Calculated properties

AgCs2F12Sc3 (R-3m) by r2SCAN -> energy above the ground-state hull 24 meV/atom, crystal binding energy relative to isolated atoms 5.16 eV atom⁻¹, ρ_calc 3.78 g/cm3
CaS4Y2 (Cmcm) by r2SCAN -> energy above the ground-state hull 15 meV/atom, crystal binding energy relative to isolated atoms 5.57 eV atom⁻¹, ρ_calc 3.45 g/cm3 [experiment: CaS4Y2 (Yb3S4 type, Pnma): density = 3.48 g/cm³ (low-temperature modification, X-ray)]
Cd2InLiS4 (I-42m) by r2SCAN -> energy above the ground-state hull 2 meV/atom, crystal binding energy relative to isolated atoms 3.21 eV atom⁻¹, ρ_calc 4.09 g/cm3
Fr3O8V3 (P-3m1) by r²SCAN+U -> energy above the ground-state hull 45 meV/atom, ρ_calc 6.25 g/cm3, formation energy per atom including spin-orbit coupling -2.360 eV atom⁻¹
δ-Ga2O3 by r2SCAN -> energy above the ground-state hull 34 meV/atom, crystal binding energy relative to isolated atoms 4.89 eV atom⁻¹, ρ_calc 6.26 g/cm3 [experiment: Ga2O3 (C2/m): cohesive energy = 4.94 eV per atom (heats of formation); Ga2O3 (α (corundum), R-3c): density = 6.4762 g/cm³ (297 K, X-ray density)]
Ba4STe3 (Pmmm) by r²SCAN+rVV10 -> energy above the ground-state hull 41 meV/atom, crystal binding energy relative to isolated atoms 4.59 eV atom⁻¹, ρ_calc 4.93 g/cm3, formation energy per atom including spin-orbit coupling -2.152 eV atom⁻¹
C24H22K2O12P4 (P-1) by r²SCAN+rVV10 -> energy above the ground-state hull 110 meV/atom, crystal binding energy relative to isolated atoms 5.16 eV atom⁻¹, ρ_calc 1.81 g/cm3
CsF5Hg2 (Immm) by r2SCAN -> energy above the ground-state hull 26 meV/atom, crystal binding energy relative to isolated atoms 2.71 eV atom⁻¹, ρ_calc 7.73 g/cm3, formation energy per atom including spin-orbit coupling -1.941 eV atom⁻¹
HfO3Pu (Pnma) by r²SCAN+U -> energy above the ground-state hull 105 meV/atom, ρ_calc 11.5 g/cm3
CdO4PRb (P2_1/m) by r2SCAN -> energy above the ground-state hull 0.0 meV/atom, crystal binding energy relative to isolated atoms 4.55 eV atom⁻¹, ρ_calc 4.43 g/cm3
C6H13N3O2S (P-1) by r²SCAN+rVV10 -> energy above the ground-state hull 168 meV/atom, crystal binding energy relative to isolated atoms 4.28 eV atom⁻¹, ρ_calc 1.45 g/cm3
Al3Mg2MoS8 (R-3m) by r2SCAN -> energy above the ground-state hull 61 meV/atom, crystal binding energy relative to isolated atoms 4.38 eV atom⁻¹, ρ_calc 2.97 g/cm3